formula; space group; functional; remark; result
InGaO3; Cmc21; rVV10; -; "unit cell volume (20 atoms) 258.9 Å³; volume per atom 12.95 Å³"
Ni3Ti-type ZrPd3; -; vdW-DF-cx; -; "unit cell volume 251.5 Å³; number of atoms in the cell 16"
ZrSiC2; No. 31; r2SCAN meta-GGA; -; "unit cell volume (Z = 2) 94.19 Å³; volume per atom 11.77 Å³"
K2AgFeF6; No. 225; CHGNet 0.3.0 (machine-learned potential); not the ground state; "unit cell volume (40 atoms) 671.5 Å³; volume per atom 16.79 Å³"
ScHfCu4Ga2; No. 123; DFT (PBEsol); -; unit cell volume (Z = 1) 119.7 Å³
AgNi2TeO6; P1; r2SCAN+U; -; "unit cell volume 113.1 Å³; number of atoms in the cell 10"
CsRe3Se4Br2; No. 14; r2SCAN+rVV10; -; "unit cell volume 1100 Å³; number of atoms in the cell 40"
MgNi2Al; No. 194; rev-vdW-DF2; -; "unit cell volume (8 atoms) 111.2 Å³; volume per atom 13.90 Å³"